crystal	symmetry	case	method	remark	result
MgRh2PtB	P4/mmm	substitutional carbon impurity at the boron site, 1-in-8 replacement	DFT (PBEsol)	-	substitution energy E_sub 0.9 eV
CaZn2F6	C2/m	CB electrons	r2SCAN + SOC	-	peak τ-scaled power factor σS²/τ at 300 K 3.1 ×10¹⁰ W/(m K² s); peak τ-scaled power factor σS²/τ at 600 K 8.7 ×10¹⁰ W/(m K² s); peak τ-scaled power factor σS²/τ at 900 K 16 ×10¹⁰ W/(m K² s)
Rb2TbYO4	P-3m1	substitutional fluorine impurity at the oxygen site, 2d position, fractional coordinates 1/3, 2/3, 0.91, growth conditions that best promote this defect	r2SCAN with HSE06 band edges	further charges may be stable	defect formation energy E^f for a mid-gap Fermi level 0.07 eV
LuNbO4(22-1) (C2/c)/SnSe(100) (Pnma) heterojunction	-	-	r2SCAN+rVV10 with HSE06 band edges	-	valence band offset (LuNbO4 relative to SnSe) -3.47 eV; conduction band offset (LuNbO4 relative to SnSe) 0.75 eV
Na2AgAuTe2	P-6m2	(11-20) surface, 9.3 Å film	DFT (PBEsol)	-	surface energy per unit area 0.4 J/m^2
LiCmOSe	P4/nmm	-	r2SCAN meta-GGA	-	formation energy per atom -2.5 eV/atom
GaZr2SbO8	Immm	wavelength: 193, thickness: 1200, diameter: 40, bias: 3, gap: HSE06, bands: semilocal	a photodiode's simulation (drift-diffusion, with HSE06's gap and AMSET on r2SCAN's bands)	-	photodetector bandwidth 11.88 GHz; quantum efficiency η at λ = 193 nm 100 %; bandwidth-efficiency product 11.88 GHz; J_sat 2383.6 A/cm²
La2Ni4AgGe3	P-4m2	-	r2SCAN meta-GGA	-	resistivity × MFP, worst axis 22.7 ×10⁻¹⁶ Ω m²
Nd(SO4)(OH)	P21/c	substitutional fluorine impurity at the oxygen site, at (0.24, 0.59, 0.04) on a 4e lattice site	r2SCAN with HSE06 band edges	4f levels left out	transition level (+/-) above E_v 4.97 eV; transition level (+/-) below E_c 2.42 eV
Sc2Mg3Pd4	P-3m1	-	r2SCAN meta-GGA	-	principal EFG component V_zz at the Sc site 1.92 ×10²¹ V/m²; (V_xx − V_yy)/V_zz at the Sc site 0.00; absolute value of the nuclear quadrupole coupling constant of scandium 10.2 MHz; highest-frequency Sc NQR line 2.19 MHz
Mn2Cu3Ge	P63/mmc	-	r2SCAN meta-GGA	-	C11 211 GPa; C12 78.9 GPa; C13 70.3 GPa; C33 238 GPa; C44 62.3 GPa
MgGaF5	C2221	-	r2SCAN meta-GGA	signs depend on the cell's orientation	electronic part of the linear electro-optic coefficient r52 0.02 pm/V; electronic part of the linear electro-optic coefficient r63 0.02 pm/V; electronic part of the linear electro-optic coefficient r41 0.02 pm/V
MnFe14Ga	Cmmm	-	r2SCAN meta-GGA	-	absolute value of the nuclear quadrupole coupling constant of gallium 4.23 MHz; highest-frequency Ga NQR line 2.15 MHz
Cu4AuSb	F-43m	-	r2SCAN meta-GGA	-	Cu 3d PDOS at E_F (states/eV/Cu atom) 0.066; Au 5d PDOS at E_F (states/eV/Au atom) 0.065; Sb 5s PDOS at E_F (states/eV/Sb atom) 0.031; Sb 5p PDOS at E_F (states/eV/Sb atom) 0.29
Zr2InN	R3m	-	vdW-DF2	-	density of states within about 0.2 eV of the Fermi energy 0.497 states/eV per atom; mean Fermi velocity ⟨v_F⟩ 3.499 10⁵ m/s
Ba2Mg2Zn3	C2/m	-	r2SCAN meta-GGA	-	ε_2^inter(0.5 eV) 77; ε_2^inter(0.75 eV) 69; ε_2^inter(1 eV) 44; ε_2^inter(1.25 eV) 30; ε_2^inter(1.5 eV) 23; ε_2^inter(2 eV) 17